1. Ca₁₁LaPd₁₁ScF₇₂ (P1, #1): r2SCAN unit-cell volume (96 atoms) 1351 Å³, volume per atom 14.07 Å³
2. Sr8PbCu7F32 (Immm): r2SCAN+U conventional cell volume (Z = 2) 1398 Å³
3. La₂Ir₃PdSi₄ (P4̄m2, #115): vdW-DF3-opt2 cell volume V (10 atoms) 178.3 Å³, volume per atom 17.83 Å³
4. HfSnSe₂S₂ (P1, #1): PBEsol unit-cell volume (12 atoms) 256.7 Å³
5. Sn4SbAs3 (Pm-3m): PET-OMAD-S (machine-learned potential) volume of the unit cell 196.6 Å³, number of formula units Z 1
6. AcSi2 (P6/mmm): PBEsol cell volume V (3 atoms) 68.58 Å³
7. CsRbHgTe (P4₂22, #93): r2SCAN unit cell volume (16 atoms) 686.3 Å³
8. IrPdPtAgO6 (R3): HISS+SOC volume of the unit cell (hexagonal axes) 336.4 Å³, number of atoms in the cell 30, volume per atom 11.21 Å³
9. PbSnSSe (R3m, #160): PET-OMAD-S (machine-learned potential) unit cell volume (hexagonal axes, 12 atoms) 396.9 Å³
10. Mg6Zn3HgS2Te8 (Cm): PBEsol unit-cell volume 1186 Å³, number of formula units Z 2
11. MgHg₄O₅ (R3m, #160): MACE-MPA-0 (machine-learned potential) unit cell volume (hexagonal axes, 30 atoms) 514.8 Å³
12. ZrTi₂ (C2/m, #12): r2SCAN unit cell volume 232.4 Å³, number of formula units Z 4